[r²SCAN] RaAg2GeSe4 in I-42m, face: (0 0 1): surface energy of the lowest termination of (001) = 0.30 J/m²